Computed values

Cu₂HgSiSe₄(110) on top of CaO(100) by r2SCAN+rVV10 with HSE06 band edges -> VBO (Cu₂HgSiSe₄ relative to CaO) 1.09 eV, CBO (Cu₂HgSiSe₄ relative to CaO) -3.19 eV
monoclinic MnPd₆Cu₂ (C2/m, monoclinic) by r2SCAN+SOC -> Cu orbital moment for magnetization along the b axis 0.002 μB
tetragonal Sr₂Ca₂SbAsO (I4mm, tetragonal) by r2SCAN+rVV10 -> 11 component of the elastic stiffness tensor in Voigt notation 113 GPa, 12 component of the elastic stiffness tensor in Voigt notation 32.5 GPa, 13 component of the elastic stiffness tensor in Voigt notation 25.5 GPa, 33 component of the elastic stiffness tensor in Voigt notation 93.4 GPa, 44 component of the elastic stiffness tensor in Voigt notation 33.4 GPa, 66 component of the elastic stiffness tensor in Voigt notation 52.4 GPa
Ba₂ZnBi₂(110) on top of trigonal La₂O₃(0001) by r2SCAN+rVV10 with HSE06 band edges -> VBO (Ba₂ZnBi₂ relative to La₂O₃) 3.84 eV, CBO (Ba₂ZnBi₂ relative to La₂O₃) -1.40 eV